Computed values

We ran r2SCAN with HSE06 band edges on interstitial Bi in tetragonal scheelite BiVO4 (space group I41/a) and found that its PL FWHM (300 K, hole capture, initial charge +2) is 0.61 eV.